Q: What does r2SCAN+rVV10 give for MgHg2Cl2 [No. 164]?
A: The formation energy is -1.3 eV per atom.

Task: estimate the r2SCAN+U result for CrReO4F2 [No. 1].
Answer: formation energy -2.2 eV per atom